Computed values

1. rhombohedral ZrWTi₂C₄ in R3̄m, No. 166: PET-OMat-S (machine-learned potential) unit-cell volume (hexagonal axes) 262.0 Å³, number of atoms in the cell 24